Simulation summary

Formula & Symmetry & Theory & Mean nearest-neighbour (NN) distance of lanthanum for a coordination number of 8 [Å] \\
\hline
lanthanum tantalate (LaTaO$_4$) & C2/c & PBE & 2.520 \\